Computed values

Formula  Space group  System  Functional  Result
orthorhombic tritin tetroxide  Pccn  -  r2SCAN with independent particles and HSE06's gap, at 589 nm  double refraction at 589 nm (if that is longer than the direct-gap wavelength) 0.109; real part of the refractive index at 589 nm (provided the direct gap exceeds the photon energy) 2.30
NaCuCO3  P21/m  -  r2SCAN+rVV10 with independent particles and HSE06's gap, at 589 nm  double refraction at 589 nm (if that is longer than the direct-gap wavelength) 0.358; real part of the refractive index at 589 nm (provided the direct gap exceeds the photon energy) 1.93
monoclinic Lu₂Na₂B₂TeO₁₀  P2₁/c  -  r2SCAN with independent particles and HSE06's gap, at 589 nm  double refraction at 589 nm (if that is longer than the direct-gap wavelength) 0.016; real part of the refractive index at 589 nm (provided the direct gap exceeds the photon energy) 1.80
orthorhombic Sb₈O₁₁  Imm2  -  r2SCAN with independent particles and HSE06's gap, at 589 nm  double refraction at 589 nm (if that is longer than the direct-gap wavelength) 0.268; real part of the refractive index at 589 nm (provided the direct gap exceeds the photon energy) 2.29
rhombohedral rubidium tribromide  R-3m  -  r2SCAN with independent particles and HSE06's gap, at 589 nm  double refraction at 589 nm (if that is longer than the direct-gap wavelength) 1.261; real part of the refractive index at 589 nm (provided the direct gap exceeds the photon energy) 2.16
beta-SbO2  C2/c  -  r2SCAN with independent particles and HSE06's gap, at 589 nm  double refraction at 589 nm (if that is longer than the direct-gap wavelength) 0.138; real part of the refractive index at 589 nm (provided the direct gap exceeds the photon energy) 2.20
Zn3Al4Zr3N10  R3m  gap: HSE06, wavelength: 589, thickness: 500  r2SCAN with independent particles and HSE06's gap, at 589 nm  double refraction at 589 nm (if that is longer than the direct-gap wavelength) 0.093
tetragonal CdGeS₃  I-42d  -  r2SCAN with independent particles and HSE06's gap, at 589 nm  double refraction at 589 nm (if that is longer than the direct-gap wavelength) 0.073; real part of the refractive index at 589 nm (provided the direct gap exceeds the photon energy) 2.42
beta-Sn2P2O7  P-1  -  r2SCAN with independent particles and HSE06's gap, at 589 nm  double refraction at 589 nm (if that is longer than the direct-gap wavelength) 0.056; real part of the refractive index at 589 nm (provided the direct gap exceeds the photon energy) 1.84
orthorhombic InMgBr₃  Cmcm  -  r2SCAN+rVV10 with independent particles and HSE06's gap, at 589 nm  double refraction at 589 nm (if that is longer than the direct-gap wavelength) 0.021; real part of the refractive index at 589 nm (provided the direct gap exceeds the photon energy) 2.21
CaZnF4  I41/a  -  r2SCAN with independent particles and HSE06's gap, at 589 nm  double refraction at 589 nm (if that is longer than the direct-gap wavelength) 0.007; real part of the refractive index at 589 nm (provided the direct gap exceeds the photon energy) 1.48
orthorhombic Zn₄Ge₃Mo₃O₁₆  Pmc2₁  -  r2SCAN with independent particles and HSE06's gap, at 589 nm  double refraction at 589 nm (if that is longer than the direct-gap wavelength) 0.400; real part of the refractive index at 589 nm (provided the direct gap exceeds the photon energy) 2.38
monoclinic CuKCO₃  P2₁/m  -  r2SCAN+rVV10 with independent particles and HSE06's gap, at 589 nm  double refraction at 589 nm (if that is longer than the direct-gap wavelength) 0.297; real part of the refractive index at 589 nm (provided the direct gap exceeds the photon energy) 1.84
RbSbB2O6  Pmn21  -  r2SCAN with independent particles and HSE06's gap, at 589 nm  double refraction at 589 nm (if that is longer than the direct-gap wavelength) 0.044; real part of the refractive index at 589 nm (provided the direct gap exceeds the photon energy) 1.66
K3NaHfTe4  Pnma  -  r2SCAN+rVV10 with independent particles and HSE06's gap, at 589 nm  double refraction at 589 nm (if that is longer than the direct-gap wavelength) 0.037; real part of the refractive index at 589 nm (provided the direct gap exceeds the photon energy) 2.37
wurtzite silicon carbide  -  -  r2SCAN+rVV10 with independent particles and HSE06's gap, at 589 nm  double refraction at 589 nm (if that is longer than the direct-gap wavelength) 0.065; real part of the refractive index at 589 nm (provided the direct gap exceeds the photon energy) 2.57
orthorhombic SnMgSeBr₂  Cmcm  -  r2SCAN+rVV10 with independent particles and HSE06's gap, at 589 nm  double refraction at 589 nm (if that is longer than the direct-gap wavelength) 0.108; real part of the refractive index at 589 nm (provided the direct gap exceeds the photon energy) 2.45
Ca2NBr  R-3m  -  r2SCAN with independent particles and HSE06's gap, at 589 nm  double refraction at 589 nm (if that is longer than the direct-gap wavelength) 0.030; real part of the refractive index at 589 nm (provided the direct gap exceeds the photon energy) 2.18
orthorhombic rubidium dibromoiodide  Pnma  -  r2SCAN+rVV10 with independent particles and HSE06's gap, at 589 nm  double refraction at 589 nm (if that is longer than the direct-gap wavelength) 0.928; real part of the refractive index at 589 nm (provided the direct gap exceeds the photon energy) 2.29
orthorhombic TaCu₂RbS₄  Ama2  -  r2SCAN with independent particles and HSE06's gap, at 589 nm  double refraction at 589 nm (if that is longer than the direct-gap wavelength) 0.131; real part of the refractive index at 589 nm (provided the direct gap exceeds the photon energy) 2.40